LaCu2Si2 (I4/mmm) by r2SCAN => plasma energy 5.0 eV, root mean square Fermi speed 0.76 ×10⁶ m/s, coupling weighted logarithmic mean phonon energy 19 meV, coupling weighted root mean square phonon energy 26 meV, lambda times mean square phonon energy 190 meV², phonon energy below which half of lambda lies 17 meV
monoclinic intermetallic Sr₆RhAu₂ (P2₁/c) by r2SCAN => plasma frequency 1.82 eV, rms Fermi velocity 2.93 ×10⁵ m/s, resistivity times mean free path 48.1 ×10⁻¹⁶ Ω m², lowest plasma frequency 1.45 eV, highest plasma frequency 1.99 eV, resistivity times mean free path along best axis 40.2 ×10⁻¹⁶ Ω m²
LaAlGe (P63/mmc) by r2SCAN => mean Bader charge (La) 1.34 e, mean Bader charge (Al) 0.95 e, mean Bader charge (Ge) -2.29 e
rhombohedral Ce₃K₃GeS₈ (R3̄m) by r2SCAN+rVV10 => quadrupole coupling size (Ge) 6.53 MHz, highest NQR line (Ge) 1.09 MHz
Fm-3m MnO(100) on Fm-3m CaS(100) by r2SCAN+rVV10 with HSE06 band edges => valence offset (film less substrate) 0.26 eV, conduction offset (film less substrate) -0.13 eV
HfRhPb (Pnma), +1.5% uniaxial strain along [100] by r2SCAN => density of states within about 0.4 eV of the Fermi level 0.533 states/eV per atom, energy relative to the unstrained cell 0.963 meV/atom, uniaxial stress, positive in tension 1.043 GPa
La2ScTiS6 (P21/c) by r2SCAN and HSE06 => static dielectric constant 21.7
ordered Hf₀.₅Zr₀.₅O₂ (Pc), -1% biaxial strain in the (001) plane by HSE06+BSE => binding energy of the lowest direct exciton 0.525 eV, refractive index at 589 nm with excitons 2.300